Computed values

At the DFT (r2SCAN) level, interstitial Mg in Sc5S7 (C2/m) (remark: sensitive to the k-mesh) shows a binding energy of a single interstitial Mg atom of -1.19 eV and a voltage for inserting one magnesium atom of -0.59 V.